Computed values

- PtGeTe [P213], temperature: 300, bands: hse06, carriers: holes, doping: 19: AMSET without the carriers' screening of phonons (r²SCAN's bands fitted to HSE06's, with spin-orbit coupling) Seebeck coefficient with 10¹⁹ holes per cm³ at 300 K by AMSET 300 μV/K, peak power factor with holes at 300 K by AMSET 145.1 μW/(cm K²), peak power factor with holes at 300 K by AMSET along the best axis 145.1 μW/(cm K²), ratio of the best axis's peak power factor with holes at 300 K by AMSET to the worst axis's at that doping 1.0, peak figure of merit with holes at 300 K for an assumed lattice 1.78